Computed values

Compound & Symmetry & System & Functional & Remark & Computed smallest direct gap [eV] \\
\hline
Si1 Sn1 & Cm, no. 8 & under 3 GPa & HSE06 & doubtful & 0.474 \\